{"compound": "Ga2Al2N3Sb", "space_group": "No. 35", "method": "PBEsol", "volume of the conventional unit cell [Å³]": 231.8, "number of formula units Z": 2, "volume per atom [Å³]": 14.48}
{"compound": "PbCd3S4 (lead cadmium sulfide)", "space_group": "No. 6", "method": "PET-OMat-S (machine-learned potential)", "volume of the conventional unit cell [Å³]": 227.1, "number of formula units Z": 1}
{"compound": "carbon disulfide", "space_group": "No. 194", "method": "r2SCAN+D3(BJ)", "volume of the conventional unit cell (Z = 2) [Å³]": 81.94}
{"compound": "Mn-Ru-Rh-Ga compound MnRuRhGa", "space_group": "No. 160", "method": "MACE-MPA-0 (machine-learned potential)", "volume of the conventional unit cell (hexagonal axes, 12 atoms) [Å³]": 165.9}
{"compound": "ZrGeSiO6", "space_group": "No. 3", "method": "r2SCAN", "volume of the conventional unit cell [Å³]": 163.8, "number of atoms in the cell": 9}
{"compound": "In2SnGeTe4", "space_group": "P2/m", "method": "r2SCAN", "volume of the conventional unit cell [Å³]": 238.8, "number of formula units Z": 1}
{"compound": "YbCo2Si2 (ytterbium cobalt silicide)", "space_group": "No. 69", "method": "r2SCAN", "volume of the conventional unit cell (Z = 4) [Å³]": 288.5, "volume per atom [Å³]": 14.43}
{"compound": "LaNd3Al4O12", "space_group": "R32", "method": "r2SCAN", "volume of the conventional unit cell (hexagonal axes, Z = 3) [Å³]": 641.4, "volume per atom [Å³]": 10.69}